Simulation summary

We ran r2SCAN+D3(BJ) on the neutral Ag vacancy (site 2 of 3) in tetragonal Ag5Al in No. 123 (periodic cell with 24 atoms) and found that its D(E) averaged from about 0.4 eV below to about 0.4 eV above EF is 0.286 states/eV per atom.
We ran DFT (PBEsol) on monoclinic Ru2CuAl6 in No. 15 (uniaxial strain ε = -0.5% along [010]) and found that its D(E) averaged from about 0.4 eV below to about 0.4 eV above EF is 0.472 states/eV per atom, its strain energy per atom is 0.115 meV atom⁻¹ and its stress along the uniaxial loading direction (positive for tension) is -0.468 GPa.
When Te substituting for Se in Y4CuSeS2 in P2/m (1 in 4) is calculated with DFT (PBEsol), the D(E) averaged from about 0.4 eV below to about 0.4 eV above EF is 0.523 states/eV per atom.
When Pt on the Pd site in L12 TiPd3 in No. 221 (2.08% Pt substitution) is calculated with DFT (PBEsol), the D(E) averaged from about 0.4 eV below to about 0.4 eV above EF is 0.876 states/eV per atom.
When L12 TiCo3 in No. 221 is calculated with DFT (PBEsol), the D(E) averaged from about 0.4 eV below to about 0.4 eV above EF is 1.163 states/eV per atom, the spin polarization around the Fermi energy is -55.44 % and the maximum local spin moment is 1.081 μB.
We ran WC on WP2 in C2/m and found that its D(E) averaged from about 0.4 eV below to about 0.4 eV above EF is 0.322 states/eV per atom.
When trigonal GeSn2 in No. 156 is calculated with r2SCAN+SOC, the D(E) averaged from about 0.4 eV below to about 0.4 eV above EF is 0.110 states/eV per atom.
We ran DFT (PBEsol) on the neutral Cr vacancy (site 3 of 3) in trigonal CrHfCN in No. 156 (periodic cell with 48 atoms) and found that its D(E) averaged from about 0.4 eV below to about 0.4 eV above EF is 0.510 states/eV per atom, its spin polarization around the Fermi energy is 51.65 %, its net spin magnetization integrated over the cell is 22.6 μB and its maximum local spin moment is 2.099 μB.
We ran vdW-DF-C09 on trigonal Zn6Se5Te in No. 164 and found that its D(E) averaged from about 0.4 eV below to about 0.4 eV above EF is 0.181 states/eV per atom.
We ran rev-vdW-DF2 on Mo5B2P in Fmmm and found that its D(E) averaged from about 0.4 eV below to about 0.4 eV above EF is 0.639 states/eV per atom.
We ran DFT (PBEsol) on cubic BaPdSi in No. 198 and found that its D(E) averaged from about 0.4 eV below to about 0.4 eV above EF is 0.338 states/eV per atom.
When In2Ga3BSb6 in Pmm2 is calculated with AM05, the D(E) averaged from about 0.4 eV below to about 0.4 eV above EF is 0.095 states/eV per atom.
When Co8Ni2Pt in C2/m is calculated with DFT (r2SCAN), the D(E) averaged from about 0.4 eV below to about 0.4 eV above EF is 0.850 states/eV per atom, the spin polarization around the Fermi energy is -69.80 %, the maximum local spin moment is 2.034 μB and the mixing enthalpy with respect to C2/m Co8Ni3 and C2/m Co8Pt3 is 6.550 meV atom⁻¹.
When trigonal In2Al4N3Sb3 in No. 156 is calculated with DFT (LDA), the D(E) averaged from about 0.4 eV below to about 0.4 eV above EF is 0.211 states/eV per atom.
When Sb on the Si site (site 2 of 2) in monoclinic Pt4Ni2GeSi2 in No. 6 (1 out of 8) is calculated with DFT (LDA), the D(E) averaged from about 0.4 eV below to about 0.4 eV above EF is 0.271 states/eV per atom.
We ran DFT (PBEsol) on orthorhombic Cu3ZnAl2 in No. 74 (biaxial ε∥ = -3.6%, (001) plane) and found that its D(E) averaged from about 0.4 eV below to about 0.4 eV above EF is 0.196 states/eV per atom, its strain energy per atom is 29.59 meV atom⁻¹ and its mean in-plane stress σ∥ (positive = tensile) is -10.85 GPa.
When Mo on the Ti site (site 2 of 3) in monoclinic ordered Hf0.25Ti0.75N in No. 12 (1 out of 18) is calculated with hybrid DFT (HSE06), the D(E) averaged from about 0.4 eV below to about 0.4 eV above EF is 0.313 states/eV per atom.
When monoclinic Sc6As2PSb2Bi in No. 12 is calculated with LDA (VWN), the D(E) averaged from about 0.4 eV below to about 0.4 eV above EF is 0.267 states/eV per atom.
We ran DFT (r2SCAN) on hexagonal Ni3Si in No. 194 and found that its D(E) averaged from about 0.4 eV below to about 0.4 eV above EF is 0.761 states/eV per atom.
We ran vdW-DF-cx on monoclinic Cd3Y4Fe2 in No. 10 (moments aligned ferromagnetically) and found that its D(E) averaged from about 0.4 eV below to about 0.4 eV above EF is 0.900 states/eV per atom, its spin polarization around the Fermi energy is -20.89 % and its maximum local spin moment is 1.485 μB.
We ran hybrid DFT (HSE06) on a neutral Fe-on-Ga antisite (site 2 of 3) in orthorhombic YFe6Ga6 in No. 71 (periodic cell with 26 atoms) and found that its D(E) averaged from about 0.4 eV below to about 0.4 eV above EF is 0.372 states/eV per atom, its spin polarization around the Fermi energy is -17.27 %, its net spin magnetization integrated over the cell is 34.08 μB and its maximum local spin moment is 3.292 μB.
We ran optB88-vdW on TaPtSe4 in P-3m1 (1 + 1 superlattice) and found that its D(E) averaged from about 0.4 eV below to about 0.4 eV above EF is 0.356 states/eV per atom, its GH is 23.56 GPa, its E_Hill is 59.76 GPa, its C11 is 126.3 GPa, its C12 is 36.38 GPa and its C13 is 19.95 GPa.
We ran hybrid DFT (HSE06) on orthorhombic HfRhGe in No. 62 and found that its D(E) averaged from about 0.4 eV below to about 0.4 eV above EF is 0.488 states/eV per atom.
We ran DFT (PBEsol) on monoclinic Ag2SiTe3 in No. 8 (strained +6.75% in shear between [100] and [010]) and found that its D(E) averaged from about 0.4 eV below to about 0.4 eV above EF is 0.404 states/eV per atom, its strain energy per atom is 1.082 meV atom⁻¹ and its shear stress is 0.256 GPa.
We ran DFT (PBEsol) on a freestanding sheet of Ta2Se and found that its D(E) averaged from about 0.4 eV below to about 0.4 eV above EF is 0.618 states/eV per atom.
When a neutral Ti-on-Ru antisite (site 2 of 2) in Ti8Ru3Pd in P4/mmm (48-atom cell) is calculated with r2SCAN+SOC, the D(E) averaged from about 0.4 eV below to about 0.4 eV above EF is 0.894 states/eV per atom.
When tetragonal VRu2Ga in No. 123 is calculated with MS0, the D(E) averaged from about 0.4 eV below to about 0.4 eV above EF is 0.363 states/eV per atom and the ΔE relative to the Fm-3m configuration is 80.26 meV atom⁻¹.
We ran hybrid DFT (HSE06) on trigonal Ta2TiCo9 in No. 164 (biaxial ε∥ = +1.5%, (0001) plane) and found that its D(E) averaged from about 0.4 eV below to about 0.4 eV above EF is 0.266 states/eV per atom, its strain energy per atom is 9.126 meV atom⁻¹ and its mean in-plane stress σ∥ (positive = tensile) is 8.305 GPa.
We ran DFT (LDA) on CTe2 in Ibam (at 6 GPa) and found that its D(E) averaged from about 0.4 eV below to about 0.4 eV above EF is 0.378 states/eV per atom.
We ran WC on cubic IrSn2 in No. 225 and found that its D(E) averaged from about 0.4 eV below to about 0.4 eV above EF is 0.455 states/eV per atom.
When a neutral Ag-on-In antisite in AgInGa2 in P4/mmm (32-atom cell) is calculated with BLYP, the D(E) averaged from about 0.4 eV below to about 0.4 eV above EF is 0.383 states/eV per atom.
We ran r2SCAN+SOC on Se on the As site (4-fold site) in orthorhombic Ca2AgCu4As3 in No. 21 (1 out of 9) and found that its D(E) averaged from about 0.4 eV below to about 0.4 eV above EF is 0.277 states/eV per atom.